YPdZnGe$_2$ (I-4m2, No. 119) / PBEsol / cell volume 175.5 Å³ / number of formula units Z 2
ordered SnSe$_{0.25}$S$_{0.75}$ (Pm, No. 6) / rev-vdW-DF2 / volume of the unit cell (8 atoms) 199.4 Å³